rVV10 run on CuAlTe2 in Pm finished: unit cell volume = 108.2 Å³, number of atoms in the cell = 4
DFT-r2SCAN run on Heusler Ni2MnSi finished: unit cell volume (Z = 4) = 181.6 Å³
DFT-r2SCAN run on Au2HfSSe2 in C2/m finished: unit cell volume (24 atoms) = 563.6 Å³
OFR2 run on Ta3Os in Pm-3n finished: unit cell volume (Z = 2) = 134.3 Å³, volume per atom = 16.79 Å³
SevenNet-0 (machine-learned potential) run on Cd5Se4Te in R3m finished: unit cell volume (hexagonal axes) = 934.0 Å³, number of formula units Z = 3, volume per atom = 31.13 Å³
r²SCAN+SOC run on Pd3Ag2Sn in Cmmm finished: unit cell volume = 198.2 Å³, number of formula units Z = 2
SevenNet-0 (machine-learned potential) run on ordered OsSi0.5Ge0.5 in P2_1 finished: unit cell volume = 114.1 Å³, number of atoms in the cell = 8, volume per atom = 14.26 Å³
SevenNet-0 (machine-learned potential) run on Ba2HfZrO6 in Fm-3m finished: unit cell volume = 604.5 Å³, number of atoms in the cell = 40, volume per atom = 15.11 Å³
DFT-r2SCAN run on Rb3AuBr2 in I4/mmm finished: unit cell volume = 501.3 Å³, number of atoms in the cell = 12
r²SCAN+rVV10 run on BiRh3S6 in P-31c finished: unit cell volume = 415.4 Å³, number of atoms in the cell = 20
DFT-r2SCAN run on Zn3In2O4 in R-3m finished: unit cell volume (hexagonal axes) = 358.3 Å³, number of atoms in the cell = 27
r²SCAN+rVV10 run on CdZn5Te6 in R3m finished: unit cell volume (hexagonal axes, 36 atoms) = 1049 Å³
DFT-r2SCAN run on Rb2LiRhBr6 in P-3m1 finished: unit cell volume (Z = 1) = 303.3 Å³
DFT-PBEsol run on wurtzite ZnTe in P63mc finished: unit cell volume (Z = 2) = 111.7 Å³
DFT-PBEsol run on Mg3Zn2S3Se2 in R3m finished: unit cell volume (hexagonal axes) = 675.7 Å³, number of formula units Z = 3, volume per atom = 22.52 Å³
WC run on Pt in Fm-3m finished: unit cell volume (4 atoms) = 60.96 Å³
DFT-PBEsol run on Zr2CSi in Pmc2_1 finished: unit cell volume = 114.6 Å³, number of atoms in the cell = 8
DFT-PBEsol run on Rb2PdSe2 in Immm finished: unit cell volume (10 atoms) = 286.3 Å³, volume per atom = 28.63 Å³
r²SCAN+rVV10 run on PbTb2Se4 in P2/m finished: unit cell volume (7 atoms) = 207.4 Å³
PBE+D3(BJ) run on Mo2S3Se in R3m finished: unit cell volume (hexagonal axes, 18 atoms) = 319.4 Å³, volume per atom = 17.74 Å³
MACE-MPA-0 (machine-learned potential) run on MnW5Si2 in P-4m2 finished: unit cell volume (8 atoms) = 116.0 Å³
DFT-r2SCAN run on lead metastannate in R-3 finished: unit cell volume (hexagonal axes) = 515.2 Å³, number of formula units Z = 6, volume per atom = 17.17 Å³
DFT-PBE run on strontium disilicide in P-3m1 finished: unit cell volume (Z = 1) = 71.03 Å³
DFT-r2SCAN run on In2Ga2AlN5 in R3m finished: unit cell volume (hexagonal axes) = 384.4 Å³, number of formula units Z = 3
B3LYP run on PbSc2O4 in Pnma finished: unit cell volume (Z = 4) = 367.1 Å³
DFT-r2SCAN run on SrSnO in P2_1/m finished: unit cell volume = 1734 Å³, number of formula units Z = 24, volume per atom = 24.08 Å³
LAK run on AlB2N3 in Imm2 finished: unit cell volume (12 atoms) = 88.06 Å³, volume per atom = 7.338 Å³
r²SCAN+rVV10 run on Ca2Zn in I4/mcm finished: unit cell volume = 367.1 Å³, number of atoms in the cell = 12, volume per atom = 30.59 Å³
DFT-PBEsol run on zircon-type lutetium phosphate in I4_1/amd finished: unit cell volume = 274.8 Å³, number of formula units Z = 4
DFT-PBEsol run on MgAl2Se4 in I-4 finished: unit cell volume (Z = 2) = 349.6 Å³
SevenNet-0 (machine-learned potential) run on Li6SbAs in R-3m finished: unit cell volume (hexagonal axes) = 379.6 Å³, number of formula units Z = 3
DFT-r2SCAN run on Ga2BAs2Sb in I-4m2 finished: unit cell volume (12 atoms) = 256.2 Å³